crystal & symmetry & system & functional & remark & result \\
\hline
TaCrSi4 & C2/m, monoclinic & - & r²SCAN & - & CIELAB lightness 76; CIE a* -3; CIELAB yellow-blue coordinate b* 2; C*_ab 3 \\
Co2Sn2Ge & P-3m1, trigonal & on the lattice of Co2Al2Ge & optB88-vdW & - & calculated energy gap 0.00 eV \\
K4Cu4OCl10 & C2/c & - & r²SCAN & - & elastic constant C46 0.5 GPa \\
YRu2GeSi & I4mm, tetragonal & - & MACE-MPA-0 (machine-learned potential) & without LO-TO splitting & highest-frequency Γ mode without LO–TO splitting 341 1/cm \\
Ba2Sc2O5 & Pnma, orthorhombic & - & r²SCAN & - & n-type DOS effective mass 0.72 m0; conduction band effective density of states N_c at 300 K 1.5e+19 cm⁻³; energy separation to the next conduction band 0.17 eV; hole effective mass m_h* 1.3 m0; m_h* (DOS) 2.1 m0; N_v at 300 K 7.6e+19 cm⁻³ \\
ZrGeO4 & Cmmm, orthorhombic & - & GGA-PBEsol & - & maximum phonon frequency at Γ (simulation cell) 781.0 1/cm; directional harmonic mean hole mass ⟨1/m_h*⟩⁻¹ 1.699 m0 \\
LiCuRuF6 & Pc & - & r²SCAN shifted to the HSE06 gap & - & calculated absorption onset energy minus bandgap 0.00 eV; direct absorption edge (α = 10 μm⁻¹) 2.22 eV; linear absorption coefficient (direct transitions, 589 nm) 0.00 per μm; ideal solar cell efficiency for a 0.5 μm thick absorber with direct absorption only 18.9 % \\
BaCaEuSb2 & Cmc2_1, orthorhombic & - & r²SCAN+rVV10 & - & Eu-site μ_spin magnitude (incl. SOC) 6.89 μ_B; net spin moment with SOC 6.98 μB per formula unit \\
MgMn5O8 & I-4m2, tetragonal & at 300 K & r²SCAN+U & - & κ_L,a 16 W m-1 K-1; lattice thermal conductivity along [010] 16 W m-1 K-1; c-axis phonon thermal conductivity k_ph 9.0 W m-1 K-1 \\
PbNpF6 & Fm-3m, cubic & - & r²SCAN & - & magnetic moment 0.38 μ_B/atom \\
RbIn2NpI6 & R3, rhombohedral & - & r²SCAN+U & - & Np-site μ_spin magnitude (incl. SOC) 3.74 μ_B; net spin moment with SOC 3.89 μB per formula unit \\
interface of AlGaP (Al fraction 0.75) with GaAsP (P fraction 0.75) (substrate: AlP(001)) & - & - & HSE06+SOC & - & conduction-band offset (GaAs0.25P0.75 minus Al0.75Ga0.25P) 0.459 eV; valence-band offset (Al0.75Ga0.25P minus GaAs0.25P0.75) -0.645 eV; calculated bandgap of Al0.75Ga0.25P 2.23 eV; calculated bandgap of GaAs0.25P0.75 2.05 eV \\
YTi2Al6 & P6/mmm & - & GGA-PBEsol & - & lowest optical-branch frequency at the BZ center (negative for an imaginary mode) 122.2 1/cm \\
Y4AgZnAl2 & R-3m & - & r²SCAN & - & EFG V_zz (Al) -0.05 ×10²¹ V/m²; quadrupole asymmetry parameter for aluminum 0.00; Al quadrupolar coupling constant C_Q (absolute value) 0.186 MHz; highest Al NQR frequency 0.056 MHz \\
ZrRuSi & P-62m, hexagonal & +3% uniaxial strain along [11-20] & r²SCAN & doubtful: the k-mesh, or the interpolation on it, may be too coarse & reflectivity at 589 nm 53.21 %; real part of the complex refractive index at 589 nm 4.169; imaginary part of the refractive index at 589 nm 2.987 \\
GeV2S5 & P-1 & - & r²SCAN+rVV10 & - & density ρ 3.57 g/cm^3; energy above the convex hull of competing phases 125 meV atom⁻¹; atomisation energy per atom 4.47 eV per atom; total density of states (TDOS) at E_F 0.14 per eV per atom \\